Calculated properties

antiperovskite Ca3BiN [Pm-3m] / r²SCAN+rVV10, without spin-orbit coupling, averaged at 300 K, over all directions / average effective mass of holes: 0.27 m_0
Li-Cu compound LiCu<sub>3</sub> [Pmm2, #25] / PET-MAD-S 1.6 (machine-learned potential) / lowest zone-center optical phonon frequency (negative if imaginary): 93.21 cm-1
Sr-Pt-Sn compound Sr<sub>2</sub>Pt<sub>2</sub>Sn [C2/c, #15] / r²SCAN / shear modulus: 31.6 GPa / Young modulus: 82.6 GPa / Poisson ratio: 0.31 / calculated density: 9.06 g/cc / incompressibility K: 70.5 GPa / universal anisotropic index: 0.18
Sc2ZrN3 [P-3m1] / r²SCAN / density of states at the Fermi level: 0.16 per eV per atom
Ho<sub>2</sub>PdGe<sub>6</sub> (holmium palladium germanide) [Amm2, #38] / r²SCAN / occupation n_5d per Ho atom: 2.2 / centre of gravity of the occupied Ho 5d states with respect to the Fermi energy: -2.88 eV / occupation n_4d per Pd atom: 9.2 / centre of gravity of the occupied Pd 4d states with respect to the Fermi energy: -4.38 eV / occupation n_4s per Ge atom: 1.4 / centre of gravity of the occupied Ge 4s states with respect to the Fermi energy: -8.76 eV
LiCrV(PO4)2F2 [P1] / r²SCAN+U / μ_0M_s: 0.28 T
Co-Pt-Zn compound CoPt<sub>4</sub>Zn [P4/mmm, #123] / PBEsol / K<sub>0</sub>: 247 GPa
MgV<sub>4</sub>O<sub>4</sub>(PO<sub>4</sub>)<sub>4</sub> [P-1, #2] / r²SCAN+U / mean Bader effective charge Q<sub>B</sub> of Mg: 1.77 e / mean Bader effective charge Q<sub>B</sub> of V: 2.37 e / mean Bader effective charge Q<sub>B</sub> of P: 3.90 e / mean Bader effective charge Q<sub>B</sub> of O: -1.34 e